Calculated properties

formula  symmetry  theory  DOS(EF) [per eV per atom]
tetragonal Ag5 Zn3  P4/mmm  DFT (r2SCAN)  0.27
tetragonal Al1 Ni3 Zn2  P4/mmm  DFT (r2SCAN)  0.46
orthorhombic Ba1 Bi3 Cu1  Pmn21  r2SCAN+rVV10  0.49
orthorhombic Al5 Ir1 Pd1 Sr1  Imm2  DFT (r2SCAN)  0.40
tetragonal Ce5 Si3  I4/mcm  DFT (r2SCAN)  1.16
orthorhombic Ga3 Ta1 V4  Immm  DFT (r2SCAN)  0.54
orthorhombic Ag1 Al1 Ga3  Pmma  DFT (r2SCAN)  0.30
CaLaAgAl  F-43m  DFT (r2SCAN)  0.71
tetragonal Mn1 Pt4 Sc3  P4/mmm  DFT (r2SCAN)  0.50
tetragonal Au1 Pd1 Rh1 V1  P4mm  DFT (r2SCAN)  0.67
orthorhombic Ga5 La2 Pt3  Ibam  DFT (r2SCAN)  0.50
cubic Co1 Mg1 Rh1 Si1  F-43m  DFT (r2SCAN)  0.26
ErMnGe  Pnma  DFT (r2SCAN)  0.77
orthorhombic Au6 Mg5 Sn1  Cmmm  DFT (r2SCAN)  0.27
orthorhombic Ir5 La2 P3  Ibam  DFT (r2SCAN)  0.58
LaRh2Al2  I4/mmm  DFT (r2SCAN)  0.45
monoclinic Ir1 P1 Sn1  P21/c  DFT (r2SCAN)  0.29
Mg2Co5B4  Fmmm  DFT (r2SCAN)  0.23
tetragonal Ge3 Ir1 Ni12  P4/mmm  DFT (r2SCAN)  0.81
tetragonal Pt1 S4 Y5  I4/mmm  DFT (r2SCAN)  0.49
cubic Bi1 Ni6 Y12  Im-3  DFT (r2SCAN)  0.87
cubic Cu1 In1 Pt1 Zr1  F-43m  DFT (r2SCAN)  0.34
tetragonal Pd1 Pt2 Ti1  P4/mmm  DFT (r2SCAN)  0.22
La2IrZn3  Cm  DFT (r2SCAN)  0.57
monoclinic Co1 Hf1 P1  P21/m  DFT (r2SCAN)  0.31
monoclinic Al1 Au6 Ba2 In1  C2/m  DFT (r2SCAN)  0.36
tetragonal Au1 Sb3 Zr2  P-4m2  DFT (r2SCAN)  0.49
hexagonal Al1 Be3 Ta2  P63/mmc  DFT (r2SCAN)  0.53
Co2Pd9Pt  P4/mmm  DFT (r2SCAN)  0.99
hexagonal Ir1 Rh2 Y3 Zn3  P-62m  DFT (r2SCAN)  0.47
rhombohedral Cr7 Mo1  R-3m  DFT (r2SCAN)  0.15
tetragonal As3 Au1 Ca2 Pd4  P-4m2  DFT (r2SCAN)  0.59